Simulation summary

Calculations on BaIn4GeSi2 (space group P4/mmm) with SevenNet-0 (machine-learned potential) yield a single-crystal elastic constant C44 of 3.98 GPa, a ν_VRH of 0.432, a speed of sound (longitudinal, polycrystalline) of 2.888 km s⁻¹, a transverse sound velocity vt of the polycrystalline aggregate of 1.001 km s⁻¹ and a Debye characteristic temperature from elastic data of 113.3 K.

Calculations on ordered Cu3NbTe3.75Se0.25 (space group R3m) with HSEsol yield a formation enthalpy of -0.41 eV per atom.

Calculations on the random-alloy phase of Sn(Se1−xOx)2 (x = 0.0305) (space group P-3m1) with r²SCAN+rVV10 yield an average first-neighbour Sn–Se interatomic distance of 2.71 Å and an average first-neighbour Sn–O interatomic distance of 2.17 Å.

With r2SCAN meta-GGA, we obtain for Hf2FePtSb2 (space group I-42d) an rms displacement of Sb along c at 298 K of 0.062 Å and an rms displacement of Sb perpendicular to c at 298 K of 0.063 Å.

With HSE06 hybrid DFT, we obtain for CdCl2-type NiI2 (space group R-3m) a formation enthalpy of -0.63 eV per atom. Experiment gives it a formation enthalpy of -0.324 eV/atom (298 K).

Calculations on hole transport in ordered In0.5Ga2.5As2 (space group R3m) with HSE06 + spin-orbit coupling yield a maximum power factor divided by relaxation time at room temperature of 0.073 ×10¹⁰ W/(m K² s), a maximum power factor divided by relaxation time at 600 K of 0.21 ×10¹⁰ W/(m K² s) and a maximum power factor divided by relaxation time at 900 K of 0.28 ×10¹⁰ W/(m K² s).

With r²SCAN+rVV10 with HSE06 band edges, we obtain for the Ta(110)/BaF2(110) (fluorite structure) interface a Schottky barrier height for electrons of 2.52 eV.

Calculations on C26H18Se2 (space group P-1) with rVV10 (remark: doubtful: the cell isn't fully relaxed) yield a hole effective mass mh* harmonically averaged over directions of 3.864 mₑ.

With r²SCAN with HSE06 band edges, we obtain for a fluorine dopant on an oxygen site in GeSi2O6 (space group C2/c) (site 8f at 0.11 0.12 0.55) a photoluminescence linewidth at room temperature for recombination of a valence-band hole with the defect in charge state 0 of 0.97 eV.

With r²SCAN+rVV10, we obtain for Cs2AgGdBr6 (space group Fm-3m) a formation enthalpy of -1.81 eV per atom.

Calculations on CaMn(SO4)2 (space group C2/m) with r²SCAN+U yield a manganese 3d occupation number per atom of 5.1, a barycentre of the filled part of the Mn 3d band referenced to the valence band edge Ev of -1.99 eV, a sulfur 3p occupation number per atom of 1.2, a barycentre of the filled part of the S 3p band referenced to the valence band edge Ev of -7.22 eV, an oxygen 2p occupation number per atom of 5.0 and a barycentre of the filled part of the O 2p band referenced to the valence band edge Ev of -3.97 eV.

With r²SCAN+rVV10, we obtain for the M-GdNbO4(110)/rhombohedral LiRhO2(0001) interface a separation work of 1.82 J m⁻², a closest atomic contact across the interface of 1.85 Å and an interface dipole barrier of 0.80 eV.

Calculations on LiGaCl4 (space group I-4) with r²SCAN+rVV10 shifted to the HSE06 gap yield an ordinary refractive index at 589 nm of 1.69 and a c-axis refractive index at 589 nm of 1.70.

With HSE06+BSE, we obtain for 2H-BaNiO3 an optical gap (lowest bright exciton) of 2.750 eV.

Calculations on NaYbSe2 (space group R-3m) with r2SCAN meta-GGA yield a bulk modulus divided by modulus of rigidity of 1.68, a longitudinal acoustic velocity of 3.50 km s⁻¹, a transverse acoustic velocity of 2.02 km s⁻¹, a Debye sound velocity vD of 2.24 km s⁻¹, a θD of 228 K and a lower limit of lattice thermal conductivity of 0.49 W m-1 K-1.

Calculations on MgZn2F6 (space group P4_2/mnm) with r2SCAN meta-GGA (remark: without LO-TO splitting) yield a highest-frequency Γ mode without LO–TO splitting of 538 cm^-1.

Calculations on PaMn2Si2C (space group P4/mmm) with r2SCAN meta-GGA yield a Vzz at the Mn nucleus of -2.80 ×10²¹ V/m², a manganese electric field gradient (EFG) asymmetry parameter of 0.60, a Mn quadrupolar coupling constant CQ (absolute value) of 22.4 MHz, a max. NQR freq. (Mn) of 6.32 MHz, a Vzz at the Si nucleus of 2.29 ×10²¹ V/m² and a silicon electric field gradient (EFG) asymmetry parameter of 0.23.

With r²SCAN + spin-orbit coupling, we obtain for hole transport in BaSrGeO4 (space group P2_12_12_1) (remark: The holes are so heavy that they may hop rather than move in bands, which the calculation assumes) a Seebeck coefficient (1e+18 cm⁻³ doping, 600 K) of 814 μV K⁻¹, a Seebeck coefficient (1e+19 cm⁻³ doping, 600 K) of 615 μV K⁻¹, a Seebeck coefficient (1e+20 cm⁻³ doping, 600 K) of 417 μV K⁻¹ and a Seebeck coefficient (1e+21 cm⁻³ doping, 600 K) of 222 μV K⁻¹.

With r²SCAN+rVV10, we obtain for (C4H6O2N2)(C2H2O4)·2H2O (space group P-1) a Vzz at the N nucleus of -6.88 ×10²¹ V/m², a nitrogen electric field gradient (EFG) asymmetry parameter of 0.43, a N quadrupolar coupling constant CQ (absolute value) of 3.40 MHz and a max. NQR freq. (N) of 2.92 MHz.

With r2SCAN meta-GGA, we obtain for Ag3Ga8 (space group Pm-3m) a smallest gallium–gallium separation d_min of 2.66 Å and a shortest Ag–Ga bond length of 2.68 Å.

With r²SCAN+U, we obtain for Li2Ni2PdO6 (space group C2/m) a nickel 3d occupation number per atom of 8.1, a barycentre of the filled part of the Ni 3d band referenced to the valence band edge Ev of -3.54 eV, a palladium 4d occupation number per atom of 7.9, a barycentre of the filled part of the Pd 4d band referenced to the valence band edge Ev of -4.03 eV, an oxygen 2p occupation number per atom of 5.0 and a barycentre of the filled part of the O 2p band referenced to the valence band edge Ev of -3.36 eV.

Calculations on MnPO4 (space group C2/c) with r²SCAN+U yield a critical temperature for antiferromagnetic order of 11 K, a mean-field critical temperature of 25 K and a TCW of -13 K. Experimentally, MnPO4 (phase not stated) has a Curie-Weiss temperature of -53 K.

Calculations on the (110) surface of YbPdBi (space group F-43m) (11.7 Å film) with BLYP yield an electron work function of 3.58 eV.

With r2SCAN meta-GGA, we obtain for Ir12In2Si7 (space group P-6) a perceptual lightness L* of 76, a CIE a* of 1, a CIE 1976 b* coordinate of 0.00 and a metric chroma C*ab of 1.

With r²SCAN+rVV10, we obtain for P42/mnm IrO2(100) on Pm-3m ZrRh3(110) a separation work of 3.54 J m⁻², a closest atomic contact across the interface of 2.00 Å and a Φ(IrO2) − Φ(ZrRh3) of 2.32 eV.

With r²SCAN with HSE06 band edges, we obtain for a tantalum interstitial in ScTaO4 (space group Pnc2) a number of unpaired electrons in the +5 charge state of 0.00, a number of unpaired electrons in the +4 charge state of 1, a number of unpaired electrons in the +3 charge state of 0.00, a number of unpaired electrons in the +2 charge state of 1, a number of unpaired electrons in the +1 charge state of 2 and a number of unpaired electrons in the 0 charge state of 1.

With r2SCAN meta-GGA, we obtain for Rb2Li2HfTe4 (space group C222) a r2SCAN band gap before spin-orbit correction of 2.10 eV.

Calculations on CaLaTi2O6 (space group R32) with GGA-PBEsol yield a lowest Γ-point phonon frequency excluding acoustic modes (imaginary reported as negative) of -39.15 cm^-1.

Calculations on HfPtZn4 (space group P6/mmm) with r2SCAN meta-GGA yield an atomic volume of 15.1 A^3/atom.

With r2SCAN meta-GGA, we obtain for LuIrH3 (space group Cmcm) a calculated band gap of 0.00 eV.

Calculations on the random-alloy phase of VSbO5 (space group C2/c) with r2SCAN meta-GGA yield an atomic volume of 10.9 A^3/atom.

With r2SCAN meta-GGA, we obtain for V2FeNi (space group P4/mmm) a 450 nm reflectance of 53 %, a 550 nm reflectance of 52 %, a 633 nm reflectance of 53 % and a 650 nm reflectance of 54 %.